HSE run on ullmannite-type IrSbSe (remark: doubtful: two programs disagree under PBEsol) finished: optical constant k at λ = 589 nm = 0.053